{"formula": "orthorhombic Y2HfNiCu2Al3", "sg": "No. 38", "xc": "DFT-r2SCAN", "number of electrons in occupied 4d states per Y atom": 2.2, "E_F-referenced center of mass of the occupied Y 4d partial DOS [eV]": -2.11, "number of electrons in occupied 5d states per Hf atom": 3.0, "E_F-referenced center of mass of the occupied Hf 5d partial DOS [eV]": -2.10, "number of electrons in occupied 3d states per Ni atom": 8.9, "E_F-referenced center of mass of the occupied Ni 3d partial DOS [eV]": -2.10}
{"formula": "monoclinic Cs2TlSbBr6", "sg": "No. 14", "xc": "r2SCAN+rVV10", "hole effective mass at 2° from the normal to the ab plane [mₑ]": 0.20, "m*_h,b [mₑ]": 0.25, "m_h at 2° to [100] [mₑ]": 0.27}
{"formula": "orthorhombic RbAuO2", "sg": "No. 63", "case": "T/K = 300", "xc": "DFT-r2SCAN", "frequency below which phonons contribute 50% of κ_L in 100 nm grains [cm⁻¹]": 130, "frequency below which phonons contribute 90% of κ_L in 100 nm grains [cm⁻¹]": 249}
{"formula": "tetragonal ScNbO4", "sg": "No. 88", "xc": "DFT-r2SCAN", "mean vibrational wavenumber of the Sc sublattice [cm⁻¹]": 243, "mean vibrational wavenumber of the Nb sublattice [cm⁻¹]": 252, "mean vibrational wavenumber of the O sublattice [cm⁻¹]": 444}
{"formula": "ordered Hf0.5Zr0.5O2", "sg": "No. 109", "xc": "DFT-HSE06", "theoretical energy gap [eV]": 5.44}
{"formula": "trigonal ordered Mg0.25Cd0.75S", "sg": "No. 156", "xc": "HISS", "atomic volume [Å³ per atom]": 24.4}
{"formula": "tetragonal Hf2NbRu3", "sg": "No. 123", "xc": "DFT-r2SCAN", "maximum ρλ over the transport axes [×10⁻¹⁶ Ω m²]": 29.5}
{"formula": "8H-ZnS", "sg": "P63mc", "case": "-1.2% biaxial strain in the (10-10) plane", "xc": "MACE-MPA-0 (machine-learned potential)", "lowest Γ-point phonon frequency excluding acoustic modes (imaginary reported as negative) [cm⁻¹]": 31.78}
{"formula": "BaCa2I5Br", "sg": "Cm", "xc": "PET-MAD-S 1.6 (machine-learned potential)", "E_f [eV/atom]": -2.14}
{"formula": "monoclinic La2Ti4O11", "sg": "No. 15", "xc": "DFT-r2SCAN", "stiffness coefficient c46 [GPa]": -0.9}
{"formula": "Pb5V3O12Cl", "sg": "P63/m", "xc": "DFT-r2SCAN", "bulk modulus [GPa]": 49}
{"formula": "hexagonal CsDyS2", "sg": "No. 194", "xc": "r2SCAN+rVV10", "number of electrons in occupied 5p states per Cs atom": 5.9, "occupied Cs 5p band center relative to the valence band maximum [eV]": -7.93, "number of electrons in occupied 5d states per Dy atom": 1.8, "number of electrons in occupied 3p states per S atom": 4.9, "occupied S 3p band center relative to the valence band maximum [eV]": -1.36}
{"formula": "monoclinic C12H15NO5", "sg": "No. 4", "xc": "r2SCAN+rVV10", "m*_DOS (electrons) [mₑ]": 12, "effective conduction band density of states (300 K) [cm⁻³]": 9.9e+20, "E_CB2 − E_CB1 [eV]": 0.23, "effective mass (holes) [mₑ]": 3.5, "density-of-states mass m_d* for holes [mₑ]": 4.0, "VB effective density of states at 300 K [cm⁻³]": 2e+20}
{"formula": "Ge(100)/CdZnTe2(001) [zincblende (100)] junction", "xc": "r2SCAN+rVV10 with HSE06 band edges", "valence-band offset (Ge minus CdZnTe2) [eV]": 1.01, "conduction-band offset (Ge minus CdZnTe2) [eV]": 0.15}
{"formula": "hexagonal MgHf2C", "sg": "No. 194", "case": "neutral magnesium vacancy, 32 atoms per supercell, pure elements as reference", "xc": "TM", "remark": "doubtful: it includes the strain energy of another functional's geometry", "E_form [eV]": 2.21}
{"formula": "triclinic KBa2MnCl8", "sg": "No. 2", "xc": "r2SCAN+U+rVV10", "ΔE_hull [meV atom⁻¹]": 66, "volumetric mass density [g cm⁻³]": 3.25}